Computed values

| crystal | symmetry | theory | cell volume V [Å³] | number of formula units Z | volume per atom [Å³] |
|---|---|---|---|---|---|
| B2 WMo | Pm-3m | EAM (force field) | 31.80 | 1 | 15.90 |